Calculated properties

FePt₂Ni₉ in P4/mmm, No. 123
functional: PBEsol
cell volume (12 atoms): 135.7 Å³
volume per atom: 11.31 Å³

Zr2InAs in R3m
functional: LDA
unit-cell volume (hexagonal axes, Z = 3): 256.6 Å³

PtCd₂ in Fm3̄m, No. 225
functional: rSCAN
unit cell volume (Z = 4): 258.9 Å³
volume per atom: 21.57 Å³

Y₃Ga₈C₆ in P6/mmm, No. 191
functional: rev-vdW-DF2
volume of the unit cell: 287.0 Å³
number of atoms in the cell: 17
volume per atom: 16.88 Å³